First-principles data

Formula  Symmetry  Functional  Unscreened plasma energy of free electrons [eV]  Least unscreened plasma energy over polarisations [eV]  Lowest plasmon [eV]  Plasmonic quality −ε1/ε2 at 633 nm  Sunlight absorbed by an opaque piece [%]  Daylight through a 10 nm film [%]
BaMg₆In₆  Immm, #71  r2SCAN meta-GGA  4.59  4.00  10.94  0.60  25  15
LaPtZn  Pnma  r2SCAN meta-GGA  3.65  2.50  12.86  0.19  41  33